Computed values

crystal & method & remark & result \\
\hline
cubic ScAl$_3$(110) grown on tetragonal InGaAs$_2$(112) [zincblende (110)] & r²SCAN+rVV10 & this method failed a lab check: work of separation & work of separation 1.65 J/m² \\
face-centered cubic Au(111) grown on orthorhombic CsCuO(110) & r²SCAN+rVV10 & this method failed a lab check: work of separation & work of separation 0.539 J/m² \\
P-3m1 MgBr2(0001) on R-3m Ba3V2O8(0001), fit 2 & r²SCAN+rVV10 & - & work of separation 0.210 J/m²; shortest distance across 3.38 Å; interface dipole 0.102 eV \\
α-Co$_2$Si(001) grown on SiC(110) (F$\bar{4}$3m) & r²SCAN+rVV10 & this method failed a lab check: work of separation & work of separation 3.44 J/m² \\
I-42m Cu2CdSnS4(001) on F-43m AlP(100) & r²SCAN+rVV10 & - & work of separation 1.78 J/m²; shortest distance across 2.24 Å; interface dipole -1.25 eV \\
rhombohedral InF$_3$(0001) grown on trigonal La$_2$O$_3$(0001) & r²SCAN+rVV10 & - & work of separation 1.35 J/m²; shortest distance across 2.03 Å; interface dipole 0.60 eV \\
cubic CeO$_2$(110) grown on NaCl-type KH(110) & r²SCAN+rVV10 & - & work of separation 1.15 J/m²; shortest distance across 2.31 Å; interface dipole 0.42 eV \\
Pt(111) on Ti-ended Ti2AlC(0001) (211 MAX structure) & r²SCAN+rVV10 & this method failed its lab check & work of separation 6.28 J/m²; contact angle 0 degrees \\
P-4m2 HgCdTe2(001) [zincblende (100)] on Fd-3m Ge(100) & r²SCAN+rVV10 & - & work of separation 0.776 J/m²; shortest distance across 2.53 Å; interface dipole -0.198 eV \\
tetragonal MgF$_2$(100) grown on cubic CdTe(100), fit 2 & r²SCAN+rVV10 & - & work of separation 0.347 J/m²; shortest distance across 2.50 Å; interface dipole 0.252 eV \\
P63/mmc Mo2GaC(0001) on Fd-3m HfW2(111) & r²SCAN+rVV10 & - & work of separation 6.34 J/m²; shortest distance across 2.77 Å; contact potential -0.39 eV \\
hexagonal AgCoO$_2$(10$\bar{1}$0) grown on 2H delafossite AgAlO$_2$(10$\bar{1}$0) & r²SCAN+rVV10 & - & work of separation 2.85 J/m²; shortest distance across 1.90 Å; interface dipole 0.05 eV \\
Pm-3m NbIr3(110) on P63/mmc AuSn(0001) & r²SCAN+rVV10 & - & work of separation 3.46 J/m²; shortest distance across 2.60 Å; contact potential 0.36 eV \\
Pnma Ca2Ge(100) on P213 RuSi(100) & r²SCAN+rVV10 & - & work of separation 2.13 J/m²; shortest distance across 2.58 Å \\
P42/mnm MgF2(100) on Fm-3m HfO2(111) & r²SCAN+rVV10 & - & work of separation 1.31 J/m²; shortest distance across 1.98 Å; interface dipole 0.468 eV \\
cubic CeO$_2$(110) grown on tetragonal CuAlSe$_2$(110) & r²SCAN+rVV10 & - & work of separation 1.76 J/m²; shortest distance across 1.75 Å; interface dipole -1.90 eV \\